DFT results

[r²SCAN] Y2Co3Ga9 in #63: unit cell volume (Z = 4) = 862.4 Å³
[SevenNet-l3i5 (machine-learned potential)] Ge5SSe2Te2 in #1: conventional cell volume = 512.9 Å³, number of atoms in the cell = 20
[PET-OMat-S (machine-learned potential)] Co6PdNi in Pmm2: unit cell volume = 91.66 Å³, number of formula units Z = 1
[optB88-vdW] wurtzite CdSe in #186: volume of the unit cell = 116.4 Å³, number of atoms in the cell = 4
[r2SCAN+D3(BJ)-ATM] Ca3GeO5 in P-43m: unit cell volume = 127.9 Å³, number of atoms in the cell = 9
[PBE] In2AsSb in #31: conventional cell volume (8 atoms) = 263.7 Å³
[r²SCAN] TaNbVRu in F-43m: volume of the unit cell (Z = 4) = 250.2 Å³, volume per atom = 15.64 Å³
[TPSS] AlSb in #205: cell volume V = 432.5 Å³, number of atoms in the cell = 16
[r²SCAN] La2SeSCl2 in #31: volume of the unit cell = 296.9 Å³, number of atoms in the cell = 12
[r2SCAN+rVV10] ScWAs3 in Pnma: unit cell volume = 363.8 Å³, number of atoms in the cell = 20
[r²SCAN] Ca2AlTiO5 in #46: unit cell volume = 438.8 Å³, number of atoms in the cell = 36
[r2SCAN+D3(BJ)] Mg3Al3Sb3SO2 in Cm: cell volume V = 525.9 Å³, number of atoms in the cell = 24
[PBE] KI3 in #166: unit cell volume (hexagonal axes) = 754.8 Å³, number of atoms in the cell = 12, volume per atom = 62.90 Å³
[r2SCAN+SOC] NbWB in Cmcm: cell volume (12 atoms) = 154.9 Å³
[r²SCAN] LuPt in #221: volume of the unit cell = 39.46 Å³, number of formula units Z = 1, volume per atom = 19.73 Å³
[SevenNet-l3i5 (machine-learned potential)] InCdTiCl6 in P312: unit cell volume (9 atoms) = 266.5 Å³, volume per atom = 29.61 Å³
[MACE-MPA-0 (machine-learned potential)] Ga4Te2SeS in #6: cell volume V = 231.3 Å³, number of formula units Z = 1
[LDA] SnSi3Ge4 in #215: cell volume (8 atoms) = 176.6 Å³
[r²SCAN] RhAs2 in #14: unit-cell volume (Z = 4) = 209.6 Å³, volume per atom = 17.47 Å³
[HSE06] BaTiSe3 in #99: volume of the unit cell (Z = 1) = 129.0 Å³
[r²SCAN] CeNiC2 in #9: cell volume = 210.6 Å³, number of atoms in the cell = 16, volume per atom = 13.16 Å³
[LDA] YGeTe in #129: volume of the unit cell (6 atoms) = 142.2 Å³
[r²SCAN] PbMg3Ti4O12 in R-3: volume of the conventional unit cell (hexagonal axes, 240 atoms) = 2842 Å³, volume per atom = 11.84 Å³
[PET-OMat-S (machine-learned potential)] Ge2BiSbTe5 in Cm: cell volume = 598.6 Å³, number of formula units Z = 2, volume per atom = 33.25 Å³
[PBEsol] PbSrZr2O6 in #225: unit cell volume = 567.6 Å³, number of atoms in the cell = 40
[PBEsol] Cd2HgSnS4 in Pmm2: unit cell volume = 214.1 Å³, number of formula units Z = 1
[r²SCAN] ScTiB4 in #191: unit-cell volume (Z = 1) = 55.44 Å³
[r2SCAN+rVV10] AgCuInGaTe4 in #82: cell volume (16 atoms) = 480.0 Å³
[PBEsol] In2GaAlP4 in #160: conventional cell volume (hexagonal axes) = 546.6 Å³, number of formula units Z = 3
[vdW-DF-C09] 1T-TaSe2: unit cell volume (Z = 1) = 64.74 Å³
[r²SCAN] Co5Ru in #38: unit cell volume (12 atoms) = 135.1 Å³
[r²SCAN] LiInC in #194: conventional cell volume (6 atoms) = 91.16 Å³